Simulation summary

compound  symmetry  system  theory  result  experiment
Mo2SbP  P-6m2  -  PBEsol  elastic constant C13 158.6 GPa; elastic constant C33 375.8 GPa; elastic constant C44 153.9 GPa; Drude plasma energy (mean over directions) 4.961 eV; Drude plasma energy (in the basal plane) 4.558 eV; Drude plasma energy (along c) 5.683 eV  -
Hg9Ag2Sb4I8  P-4  -  r2SCAN, averaged at 300 K  mean hole mass 2.22 mₑ  -
PtTe2Br6  P-1  -  rev-vdW-DF2  magnetic moment 0.0 μB per atom  -
BaMnCuP2  P42/mmc  -  r2SCAN  magnetic moment 0.8 μB per atom  -
LiMn(CO3)2  P2/c  -  r2SCAN+U  volume 9 Å³ per atom  -
SnSiO4  I-4  -  LDA  electron effective mass 0.56 electron masses  -
antifluorite lithium sulphide  -  at 15 GPa  PBE  Poisson's ratio (Hill average) 0.299; longitudinal speed of sound in a polycrystal 8.565 km/s; transverse speed of sound in a polycrystal 4.584 km/s; elastic Debye temperature 660.3 K  -
intermetallic Ir2RhPt  I4/mmm  -  r2SCAN  elastic constant C13 242.1 GPa; elastic constant C33 496.7 GPa; elastic constant C44 206.4 GPa; Drude plasma energy (mean over directions) 8.678 eV; Drude plasma energy (in the basal plane) 8.762 eV; Drude plasma energy (along c) 8.507 eV  -
Co2BeSi (cobalt beryllium silicide)  P2_1  -  r2SCAN  theoretical band gap 0.0 eV  -
Li4Ti3O8 (lithium titanium oxide)  C2  -  r2SCAN  density 3.57 g/cm³; energy above competing phases 18 meV/atom; cohesive energy 5.82 eV/atom  -
barium magnesium fluoride  Cmc2_1  -  a switching path (energies and Berry phases in r2SCAN)  ideal switching field 15.8 MV/cm  -
TiMoN2 (titanium molybdenum nitride)  P-6m2  -  r2SCAN  formation energy -1.2 eV per atom  -
BaSnI (barium tin iodide)  R-3m  -  r2SCAN+rVV10  density 5.01 g/cm³; energy above competing phases 81 meV/atom; states at Fermi level 0.03 per eV per atom  -
spinel zinc gallate  -  copper at the zinc position, 1 in 4  PBEsol  net spin moment of the cell 1 μB; largest spin moment on one atom 0.592 μB  -
rock salt barium selenide  Fm-3m  -  HSE06  theoretical band gap 2.8 eV  band gap = 3.42 eV (NaCl type, single crystal, 2 K, indirect, X conduction band to Γ valence band)
intermetallic LiSn  P2/m  -  r2SCAN+rVV10  formation energy -0.3 eV per atom  LiSn (ζ): formation enthalpy = -70.2 kJ/mol